Calculated properties

- HfGaSbO6 [#102]: r2SCAN+rVV10 unit cell volume (18 atoms) 203.6 Å³, volume per atom 11.31 Å³
- Al2FeNb6 [#189]: PBEsol cell volume V (Z = 1) 148.5 Å³, volume per atom 16.50 Å³
- RuTa2 [#164]: PBEsol cell volume V 96.25 Å³, number of atoms in the cell 6, volume per atom 16.04 Å³
- Cd5Ag [#140]: PET-OMat-S (machine-learned potential) unit cell volume (Z = 4) 555.9 Å³